DFT results

Compound & Symmetry & System & Theory & Remark & Result \\
\hline
HgZn2Se3 & Cc & - & r²SCAN+rVV10 & - & volume 24.4 Å³ per atom \\
monoclinic zinc hexathiohypodiphosphate & C2/m & F dopant on a S site, site 8j at 0.25 0.33 0.25 & r²SCAN+rVV10 with HSE06 band edges & - & transition level above valence band (+1/-1) 1.40 eV; transition level below conduction band (+1/-1) 1.78 eV \\
trigonal NaLi$_{2}$YP$_{2}$ & P$\bar{3}$m1 & - & PBEsol+SOC & - & volume 17.2 Å³ per atom \\
orthorhombic Ta$_{3}$O$_{8}$ & Pmma & +1.5% uniaxial strain along [010] & r2SCAN & - & longest distance from O to its first shell of neighbours 2.118 Å; mean transverse strain -0.155 % \\
hexagonal Y$_{3}$Ir$_{2}$CuAl$_{3}$ & P$\bar{6}$2m & - & r2SCAN & - & bulk modulus 115 GPa \\
cubic SnFeBa2O6 & Fm-3m & - & r²SCAN+U & - & interband ε2 (0.5 eV) 20; interband ε2 (0.75 eV) 14; interband ε2 (1 eV) 7.2; interband ε2 (1.25 eV) 3.5; interband ε2 (1.5 eV) 3.1; interband ε2 (2 eV) 0.78 \\
monoclinic Ti$_{6}$Ir$_{5}$Pd & C2/m & - & r2SCAN & - & formation energy -0.88 eV per atom \\
monoclinic W$_{2}$Mo$_{3}$S$_{9}$Se & Cm & 2D slab, 1 layer & rVV10 & - & cleavage energy 0.46 J/m² \\
Ba4AlSb4 & P42/nmc & - & r²SCAN+rVV10 & - & colour CIELAB (L*) 61; colour CIELAB (a*) -2; colour CIELAB (b*) 0.00; colour CIELAB (C*) 2 \\
orthorhombic zinc monoarsenide & Pbca & - & r²SCAN+rVV10 & - & shear modulus 45 GPa; Young's modulus 113 GPa \\
cubic K$_{6}$ZnGa$_{4}$Ge$_{17}$Si$_{12}$ & F$\bar{4}$3m & - & r2SCAN & - & formation energy -0.12 eV per atom \\
monoclinic UCs5Se5 & C2/m & - & r²SCAN+rVV10 & - & nearest neighbours (U–Se) 2.75 Å; nearest neighbours (Cs–Se) 3.32 Å \\
tetragonal MgNi$_{7}$B$_{3}$ & I4$_{1}$/amd & - & r2SCAN & - & mean Bader basin volume (Mg) 5.1 Å³; mean Bader basin volume (Ni) 11.1 Å³; mean Bader basin volume (B) 7.5 Å³ \\
monoclinic Li2Pb2CuB4O10 & C2/c & - & r²SCAN shifted to the HSE06 gap & - & onset of direct absorption at 1 per μm 4.23 eV; calculated onset above band gap 0.03 eV; onset of direct absorption at 10 per μm 5.36 eV; direct absorption at 589 nm 0.00 per μm; efficiency of an ideal solar cell 0.5 μm thick by direct absorption 0.0 % \\
trigonal Sr$_{2}$CaO$_{3}$ & P$\bar{3}$m1 & O monovacancy, site 2d at 1/3 2/3 0.85 & r²SCAN with HSE06 band edges & further charges may be stable & zero phonon line (electron capture at charge +2) 2.61 eV; relaxation energy (electron capture at charge +2) 0.80 eV; mean phonon energy (electron capture at charge +2) 49 meV; lower bound on the Huang Rhys factor (electron capture at charge +2) 16.5; classical barrier to nonradiative capture (electron capture at charge +2) 1.01 eV; emission peak if radiative (electron capture at charge +2) 1.80 eV \\
triclinic Ba$_{6}$ZnCo$_{5}$Si$_{6}$O$_{24}$ & P1 & - & r²SCAN+U & - & electron density of states mass 0.55 m_e; effective density of conduction states at 300 K 1e+19 per cm³; distance to the next conduction band of its spin 0.15 eV; distance to the conduction bottom of the other spin 0.00 eV; hole density of states mass 15 m_e; effective density of valence states at 300 K 1.4e+21 per cm³ \\
cubic Hf$_{2}$Rh & Fd$\bar{3}$m & - & r2SCAN & - & colour CIELAB (L*) 75; colour CIELAB (a*) 3; colour CIELAB (b*) -4; colour CIELAB (C*) 4 \\
tetragonal Ir$_{2}$CoAl$_{4}$ & P4/mmm & - & r2SCAN & - & transverse speed of sound in a polycrystal 2.870 km/s; elastic Debye temperature 393.4 K \\
tetragonal HfInN$_{2}$ & P4/nmm & 2 + 2 superlattice & PET-OMat-S (machine-learned potential) & - & formation energy -0.69 eV per atom \\
tetragonal Y$_{5}$Pt$_{2}$Sb & I4/mcm & - & r2SCAN & - & unscreened plasma energy of free electrons 1.95 eV; least unscreened plasma energy over polarisations 1.87 eV; lowest plasmon 12.60 eV; plasmonic quality −ε1/ε2 at 633 nm 0.22; sunlight absorbed by an opaque piece 47 %; daylight through a 10 nm film 42 % \\
monoclinic VRh$_{2}$Pt$_{4}$ & C2/m & - & r2SCAN & - & hydrostatic bulk modulus 258 GPa \\
SrCuScTe2Se & Cmcm & at 300 K & r²SCAN+rVV10 & - & cubic forces at classical thermal displacements percent of harmonic 21; four phonon percent of heat carrying phonons scattering 9; tunnelling percent of conductivity 8 \\
triclinic HFeO$_{2}$ & P1 & neutral O monovacancy (site 4 of 4), 32-atom cell & HSE06 & - & calculated widest gap near the Fermi level 3.395 eV; calculated gap between filled and empty levels 3.395 eV; net spin moment of the cell 0.000 μB; largest spin moment on one atom 4.124 μB \\
tetragonal Mg$_{2}$Zn$_{3}$SeS$_{4}$ & I$\bar{4}$m2 & at 300 K & r2SCAN & - & median free path (heat carriers) 110 nm; median speed (heat carriers) 2.5 km/s; median lifetime (heat carriers) 45 ps \\
orthorhombic SnCuYS3 & Ama2 & - & r2SCAN & - & strongest infrared line 208 cm-1; strongest infrared line's intensity 759 km/mol; total infrared intensity 2902 km/mol; highest polar longitudinal frequency 313 cm-1 \\
(SiO$_{2}$)$_{0.925}$(Ta$_{2}$O$_{5}$)$_{0.075}$ glass & - & - & a learned potential & - & density 2.878 g/cm³; number density 64.494 atoms/nm³; mean coordination of the cations 4.148 \\
NiAlPb & F-43m & - & HSEsol & - & density of states within about 0.2 eV of the Fermi level 0.265 states/eV per atom; mean Fermi velocity 12.29 10⁵ m/s \\
P63/mmc Ti(10-10) on P212121 Ag2SiO3(011) & - & - & r²SCAN+rVV10 & - & shortest distance across 1.93 Å; interface dipole 0.172 eV \\
rhombohedral Mg$_{4}$Pt$_{3}$ & R$\bar{3}$m & - & PBEsol & - & density of states within about 0.4 eV of the Fermi level 0.320 states/eV per atom \\
orthorhombic CsCdNpSe$_{3}$ & Cmcm & - & r²SCAN+rVV10 shifted to the HSE06 gap & - & calculated onset above band gap 0.16 eV; onset of direct absorption at 10 per μm 2.41 eV; direct absorption at 589 nm 0.29 per μm; efficiency of an ideal solar cell 0.5 μm thick by direct absorption 18.4 % \\
ScTiCuGa & F-43m & - & r2SCAN & - & plasma frequency 1.51 eV; rms Fermi velocity 2.41 ×10⁵ m/s; resistivity times mean free path 57.0 ×10⁻¹⁶ Ω m² \\
tetragonal Lu$_{5}$Ge$_{3}$O & I4/mcm & - & r2SCAN & - & nearest neighbours (Lu–O) 2.15 Å; nearest neighbours (Lu–Ge) 2.85 Å \\